Simulation summary

cubic Pr3Sb5O12 in I-43m by r²SCAN => n(O 2p) per atom summed over filled states 5.0, barycentre of the filled part of the O 2p band referenced to the valence band edge Ev -2.68 eV